Calculated properties

Calculations on MgCdCu$_{3}$Si (P6$_{3}$mc) with PBEsol+D3(BJ) (remark: doubtful: it includes the strain energy of another functional's geometry) yield a formation energy referenced to the P63/mmc phases of Mg$_{2}$Cu$_{3}$Si and Cd$_{2}$Cu$_{3}$Si of -18.12 meV atom⁻¹.